Computed values

According to GGA-PBEsol, HfTiO4 (P21) has a unit cell volume of 124.9 Å³ and a number of atoms in the cell of 12.
According to HSE06+D3(BJ), HfH2S2 (C2/m, monoclinic) has a unit cell volume (Z = 2) of 183.0 Å³.
According to r²SCAN, Sr4PbCeO8 (P2/m) has a unit cell volume of 224.4 Å³ and a number of formula units Z of 1.
According to r²SCAN, Au2AgNiIn2 (C2) has a unit cell volume (12 atoms) of 219.5 Å³.
At the PET-OMat-S (machine-learned potential) level, SnO2 (P3221, trigonal) shows a unit cell volume of 162.1 Å³ and a number of atoms in the cell of 9.
According to r²SCAN+rVV10, CuC6O4N8H4 (P-1, triclinic) has a unit cell volume (Z = 1) of 245.0 Å³.
According to r²SCAN0, triclinic WCuO4 (P-1, triclinic) has a unit cell volume of 131.5 Å³, a number of formula units Z of 2 and a volume per atom of 10.96 Å³.
According to r²SCAN, PtCa2 (Pnma, orthorhombic) has a unit cell volume (12 atoms) of 311.8 Å³ and a volume per atom of 25.98 Å³.
At the GGA-PBEsol level, Al5CoWTi3 (P4mm, tetragonal) shows a unit cell volume (Z = 1) of 146.9 Å³ and a volume per atom of 14.69 Å³.
At the GGA-PBEsol level, Heusler SnNbNi2 shows a unit cell volume (16 atoms) of 229.1 Å³.
At the Stillinger-Weber (force field) level, Hg3Cd3S4Te2 (P3m1, trigonal) shows a unit cell volume of 330.2 Å³ and a number of atoms in the cell of 12.
According to GGA-PBE, Pb7S6Se (R3m, rhombohedral) has a unit cell volume (hexagonal axes, Z = 3) of 1506 Å³.
According to r²SCAN, BiInO4 (Cmmm, orthorhombic) has a unit cell volume of 160.4 Å³, a number of atoms in the cell of 12 and a volume per atom of 13.36 Å³.
According to r²SCAN, BaTl3 (Cmcm) has a unit cell volume of 528.3 Å³, a number of atoms in the cell of 16 and a volume per atom of 33.02 Å³.
At the GGA-PBEsol level, NiPdGe (P63/mmc, hexagonal) shows a unit cell volume (Z = 2) of 79.55 Å³ and a volume per atom of 13.26 Å³.
According to GGA-PBE, CsCl-type BePd has a unit cell volume (2 atoms) of 22.75 Å³.
At the r²SCAN level, Pd2BaP2 (P4/mmm, tetragonal) shows a unit cell volume (Z = 1) of 104.8 Å³.
According to r²SCAN+rVV10, VKN2 (Cmce, orthorhombic) has a unit cell volume (Z = 8) of 535.0 Å³.
According to r²SCAN, NbMnGa (I4mm) (remark: doubtful: it relaxed to a cell whose proportions differ from the given one's by over 8%) has a unit cell volume of 92.24 Å³ and a number of atoms in the cell of 6.
According to HSE, Y2Te3 (C2/m, monoclinic) has a unit cell volume of 700.4 Å³, a number of atoms in the cell of 20 and a volume per atom of 35.02 Å³.
At the GGA-PBEsol level, Ta3NbO10 (P1) shows a unit cell volume of 167.6 Å³ and a number of formula units Z of 1.
According to GGA-PBEsol, AgCs2AsBr6 (Fm-3m, cubic) has a unit cell volume (Z = 4) of 1261 Å³ and a volume per atom of 31.54 Å³.
At the r²SCAN level, barite-type EuSO4 shows a unit cell volume of 307.4 Å³ and a number of formula units Z of 4.
At the r²SCAN+rVV10 level, AgNaO2 (Pnma, orthorhombic) shows a unit cell volume (Z = 4) of 200.6 Å³.